Computed values

## Li$_2$GeS$_3$ (space group Cc)
PET-OMat-S+D3(BJ) (machine-learned potential) results
cell volume V (Z = 4): 468.5 Å³
volume per atom: 19.52 Å³

## MgPb$_3$S$_4$ (space group R$\bar{3}$m)
PBEsol results
cell volume V (hexagonal axes, 24 atoms): 567.0 Å³

## AlTlBi2 (space group I-42d)
HSEsol results
cell volume V (16 atoms): 558.8 Å³
volume per atom: 34.93 Å³

## RbCo$_2$F$_6$ (space group Imma)
r2SCAN+U results
cell volume V: 541.4 Å³
number of atoms in the cell: 36

## VF$_3$ (space group Fd$\bar{3}$m)
r2SCAN+U+rVV10 results
cell volume V: 1105 Å³
number of atoms in the cell: 64
volume per atom: 17.26 Å³

## CoPd$_5$Cu$_6$Sn$_4$ (space group Fmmm)
PET-OMat-S (machine-learned potential) results
cell volume V: 971.1 Å³
number of formula units Z: 4

## ordered InSe$_{0.5}$S$_{0.5}$ (space group P2$_1$/m)
PBEsol+D3(BJ) results
cell volume V: 180.6 Å³
number of atoms in the cell: 8

## YZr$_3$Co$_6$Al$_2$ (space group R3m)
vdW-DF3-opt1 results
cell volume V (hexagonal axes): 514.7 Å³
number of formula units Z: 3
volume per atom: 14.30 Å³

## C$_7$H$_{10}$NO$_5$P (space group P$\bar{1}$)
r2SCAN+D3(BJ)-ATM results
cell volume V: 430.2 Å³
number of formula units Z: 2

## In$_4$BSc$_3$N$_8$ (space group P3m1)
r2SCAN results
cell volume V: 226.3 Å³
number of atoms in the cell: 16
volume per atom: 14.14 Å³

## BaCu$_2$S$_2$ (space group I4$_1$/amd)
r2SCANh results
cell volume V: 500.8 Å³
number of formula units Z: 4

## HfO(ClO$_2$)$_2$ (space group C222)
r2SCAN results
cell volume V: 281.8 Å³
number of formula units Z: 2

## YAlC (space group Cmcm)
r2SCAN results
cell volume V: 196.7 Å³
number of atoms in the cell: 12

## Rb$_2$Li$_5$B$_7$O$_{14}$ (space group Ama2)
r2SCAN results
cell volume V: 1222 Å³
number of formula units Z: 4

## ScGa$_2$Al$_3$N$_6$ (space group Cm)
r2SCAN results
cell volume V (Z = 2): 272.6 Å³
volume per atom: 11.36 Å³

## V$_3$In (space group Cmmm)
HSE06 results
cell volume V (Z = 2): 121.5 Å³
volume per atom: 15.19 Å³

## AgAsSe$_2$ (space group R$\bar{3}$m)
PBEsol results
cell volume V (hexagonal axes, Z = 3): 246.7 Å³

## IrCo$_3$Al$_4$ (space group P4/mmm)
vdW-DF2 results
cell volume V (Z = 1): 104.0 Å³

## InLiZnS2 (space group I-4m2)
PET-OMat-S (machine-learned potential) results
cell volume V (Z = 2): 209.3 Å³

## ScCuGe (space group P63/mmc)
PET-OMat-S (machine-learned potential) results
cell volume V: 99.78 Å³
number of formula units Z: 2
volume per atom: 16.63 Å³

## WAs (space group P6$_3$mc)
r2SCAN results
cell volume V: 69.79 Å³
number of atoms in the cell: 4

## Ru$_2$Si$_3$ (space group P6$_3$/mmc)
rMS-RPBEl results
cell volume V: 147.6 Å³
number of atoms in the cell: 10

## NiCu3 (space group R-3m)
CHGNet 0.3.0 (machine-learned potential) results
cell volume V (hexagonal axes, 12 atoms): 138.2 Å³
volume per atom: 11.52 Å³

## IrSi$_2$ (space group Fm$\bar{3}$m)
PET-OMat-S (machine-learned potential) results
cell volume V (Z = 4): 187.7 Å³
volume per atom: 15.64 Å³

## BaLa$_2$Co (space group P$\bar{3}$m1)
AM05 results
cell volume V (4 atoms): 135.4 Å³

## Rh$_3$Ag$_2$In (space group P4/mmm)
PBEsol results
cell volume V: 93.11 Å³
number of formula units Z: 1

## ZnCdSn$_2$P$_3$Sb (space group P1)
r2SCAN results
cell volume V: 208.6 Å³
number of formula units Z: 1

## Sr$_4$SO$_3$ (space group Pm$\bar{3}$m)
PBEsol results
cell volume V: 157.8 Å³
number of formula units Z: 1

## MoBiAs (space group C2/m)
PBEsol results
cell volume V: 263.7 Å³
number of atoms in the cell: 12
volume per atom: 21.98 Å³

## Cu$_2$NbO$_4$F (space group C2)
r2SCAN results
cell volume V (Z = 20): 2008 Å³
volume per atom: 12.55 Å³

## Mg$_7$Pd$_2$Ga$_2$ (space group C2/m)
r2SCAN results
cell volume V (Z = 2): 404.8 Å³

## hexagonal Li3P (space group P63/mmc)
MACE-MPA-0 (machine-learned potential) results
cell volume V: 118.3 Å³
number of formula units Z: 2
volume per atom: 14.79 Å³